Simulation summary

1. orthorhombic Sc2GaN3 (Imm2, no. 44): PET-MAD, harmonic, at constant volume, on a structure that the potential relaxed and DFT didn't harmonic heat capacity at 298 K by a learned potential 111.0 J/(mol K)
2. orthorhombic Cu2AsS3 (Cmc21, no. 36): DFT (r2SCAN) energy above hull 72 meV/atom, cohesive energy 3.49 eV/atom, states at Fermi level 0.56 per eV per atom, unenhanced Sommerfeld coefficient 7.92 mJ/(mol K²), density 4.19 g/cm³
3. tetragonal EuRhSiN (P4/nmm, no. 129): DFT (r2SCAN) energy above hull 0.0 meV/atom, cohesive energy 5.53 eV/atom, states at Fermi level 0.65 per eV per atom, unenhanced Sommerfeld coefficient 6.12 mJ/(mol K²), density 7.71 g/cm³
4. hexagonal Ti2NP (P63/mmc, no. 194): PBEsol+DMFT electronic heat capacity coefficient γ 2.180 mJ/(mol K²)
5. AgIn5Se8 (P-42m): r2SCAN+rVV10 vibrational entropy (50 K) 111 J/(mol K), vibrational entropy (100 K) 251 J/(mol K), vibrational entropy (200 K) 452 J/(mol K), vibrational entropy (298 K) 584 J/(mol K), vibrational entropy (600 K) 822 J/(mol K), vibrational entropy (1000 K) 1000 J/(mol K)
6. cubic K2HfNbO6 (Fm-3m, no. 225): DFT (r2SCAN) lowest optical phonon at the zone centre (negative if imaginary) 157.5 cm⁻¹, mean linear thermal expansion coefficient at 300 K 5.317 10⁻⁶/K, mean Grüneisen parameter at 300 K 1.066, heat capacity at constant pressure at 300 K 212.0 J/(mol K), entropy at 298.15 K 231.5 J/(mol K)
7. Pd-substituted Co3Sn2 (4 of 12 Co sites): DFT (r2SCAN) (remark: it fails the test of stability) volume change on forming from the elements -10.6 %, heat of formation -0.145 eV/atom, energy above competing phases 0.10 eV/atom
8. cubic MoAl12 (Im-3, no. 204): DFT (r2SCAN) energy above hull 15 meV/atom, cohesive energy 3.86 eV/atom, states at Fermi level 0.27 per eV per atom, unenhanced Sommerfeld coefficient 8.2 mJ/(mol K²), density 3.26 g/cm³; vs lab value: density = 3.28 g/cm³ (pycnometric)